Simulation summary

- CdZn(OH)4 in Cc: r2SCAN+D4 unit cell volume (40 atoms) 356.0 Å³